{"formula": "Li₂SrSiTe₄", "sg": "No. 121", "case": "temperature: 300, mass of: Li, mass: 1.0", "xc": "Boltzmann equation in r2SCAN, with Li's mass set to 1", "wave-like tunneling fraction of the lattice thermal conductivity at 300 K from the Boltzmann transport equation in r2SCAN with the mass of one element altered [%]": 5.61, "four-phonon contribution to the total scattering rate of heat-carrying phonons at 300 K with one element's mass modified (BTE, r2SCAN) [%]": 13.6, "Λ50 at 300 K (phonon BTE, r2SCAN, mass of one element changed) [nm]": 15.3, "lattice thermal conductivity along the a axis at 300 K from the Boltzmann transport equation in r2SCAN with the atomic mass of one element changed [W m⁻¹ K⁻¹]": 1.58, "b-direction κph at 300 K from the Peierls–Boltzmann equation at the r²SCAN level, with one element assigned a different atomic mass [W m⁻¹ K⁻¹]": 1.58, "c-axis lattice thermal conductivity at 300 K from the Boltzmann transport equation in r2SCAN with the atomic mass of one element altered [W m⁻¹ K⁻¹]": 1.12}
{"formula": "gamma-GaSe", "sg": "R3m", "case": "temperature: 300, mass of: Ga, mass: 27.0", "xc": "Boltzmann equation in r2SCAN+D4, with Ga's mass set to 27", "wave-like tunneling fraction of the lattice thermal conductivity at 300 K from the Boltzmann transport equation in r2SCAN with the mass of one element altered [%]": 0.10, "four-phonon contribution to the total scattering rate of heat-carrying phonons at 300 K with one element's mass modified (BTE, r2SCAN) [%]": 9.3, "Λ50 at 300 K (phonon BTE, r2SCAN, mass of one element changed) [nm]": 101.4, "lattice thermal conductivity along the a axis at 300 K from the Boltzmann transport equation in r2SCAN with the atomic mass of one element changed [W m⁻¹ K⁻¹]": 35.80, "b-direction κph at 300 K from the Peierls–Boltzmann equation at the r²SCAN level, with one element assigned a different atomic mass [W m⁻¹ K⁻¹]": 35.80, "c-axis lattice thermal conductivity at 300 K from the Boltzmann transport equation in r2SCAN with the atomic mass of one element altered [W m⁻¹ K⁻¹]": 2.19}
{"formula": "Zn2PN3", "sg": "Cmc21", "case": "temperature: 300, grain: 20, mass of: Zn, mass: 24.3", "xc": "Boltzmann equation in r2SCAN, with Zn's mass set to 24.3", "wave-like tunneling fraction of the lattice thermal conductivity at 300 K from the Boltzmann transport equation in r2SCAN with the mass of one element altered [%]": 0.76, "four-phonon contribution to the total scattering rate of heat-carrying phonons at 300 K with one element's mass modified (BTE, r2SCAN) [%]": 3.4, "Λ50 at 300 K (phonon BTE, r2SCAN, mass of one element changed) [nm]": 214.1, "lattice thermal conductivity along the a axis at 300 K from the Boltzmann transport equation in r2SCAN with the atomic mass of one element changed [W m⁻¹ K⁻¹]": 39.30, "b-direction κph at 300 K from the Peierls–Boltzmann equation at the r²SCAN level, with one element assigned a different atomic mass [W m⁻¹ K⁻¹]": 39.33, "c-axis lattice thermal conductivity at 300 K from the Boltzmann transport equation in r2SCAN with the atomic mass of one element altered [W m⁻¹ K⁻¹]": 48.17}